Task: estimate the DFT (PBEsol) result for monoclinic NaBiO2 (space group C2/c, monoclinic) (temperature: 300, grain: 20).
Answer: c-axis lattice thermal conductivity at room temperature (BTE, PBEsol) 2.68 W m-1 K-1

Task: estimate the r²SCAN+rVV10 result for PtIn2 (110) (Fm-3m) on W (110) (Im-3m), coincidence cell 2.
Answer: W_sep 3.75 J m-2, shortest distance across the interface 2.69 Å and ΔΦ (PtIn2 relative to W) -0.496 eV

Task: estimate the PET-OMat-S+D3(BJ) (machine-learned potential) result for an atomically thin sheet of triclinic C3NH5Br (space group P-1, triclinic) (2 layers).
Answer: energy of cleavage 0.2 J m-2

Q: What does r²SCAN+rVV10 give for tetragonal CaCu2F12 (space group P-4m2, tetragonal) (remark: has imaginary modes; without LO-TO splitting)?
A: The highest-frequency Γ mode without LO–TO splitting is 674 cm-1.

Q: What does r²SCAN+rVV10 give for rhombohedral K3Y3SnS8 (space group R-3m, rhombohedral)?
A: The formation energy relative to the convex hull is 25 meV/atom, the cohesive energy is 4.77 eV atom⁻¹, the mass per unit volume is 3.15 g/cm^3 and the heat of formation with spin-orbit effects included is -1.842 eV atom⁻¹.

Q: What does DFT (r2SCAN) give for monoclinic Sr2Ga2SiO7 (space group P21, monoclinic)?
A: The stiffness coefficient c11 is 150 GPa, the stiffness coefficient c12 is 59.5 GPa, the stiffness coefficient c13 is 58.8 GPa, the stiffness coefficient c22 is 179 GPa, the stiffness coefficient c23 is 78.2 GPa and the stiffness coefficient c33 is 176 GPa.

Q: What does DFT (r2SCAN) give for BaRhIn3 (space group Cmmm)?
A: The atomic volume is 26 Å³/atom.

Task: estimate the r²SCANh result for P-phase NaNbO3 (on the r2SCAN structure).
Answer: theoretical energy gap 3.7 eV
As measured, NaNbO3 (Pbcm) has a band gap of 3.4 eV (photoconductivity).

Q: What does DFT (r2SCAN) give for beta-TiCu3?
A: The theoretical energy gap is 0.0 eV.

Task: estimate the DFT (r2SCAN) result for rhombohedral Sc8C3OSe4 (space group R-3m, rhombohedral) (remark: metallic, and in good metals electrons carry most of the heat).
Answer: ratio of bulk to shear moduli (K/G) 1.41, longitudinal speed of sound 7.10 km s⁻¹, transverse speed of sound 4.29 km s⁻¹, mean sound speed 4.74 km s⁻¹, Debye temperature (ΘD) 560 K and κph,min 1.4 W m-1 K-1

Task: estimate the DFT (r2SCAN) result for monoclinic Y2IrGa (space group P21/m, monoclinic).
Answer: plasma energy 3.18 eV, rms electron group velocity at EF 3.23 ×10⁵ m/s, resistivity–mean free path product (ρλ) 17.4 ×10⁻¹⁶ Ω m², lowest Drude plasma frequency 2.44 eV, largest intraband plasma frequency 3.53 eV and product of bulk resistivity and mean free path (ρ0λ) along the optimal axis 14.3 ×10⁻¹⁶ Ω m²

Task: estimate the r²SCAN+D4 result for 2H-NbS2 (space group P63/mmc) (no spin).
Answer: E_f -1.2 eV atom⁻¹
In the lab, NbS2 (phase not stated) shows a formation enthalpy of -356 kJ/mol (298.15 K).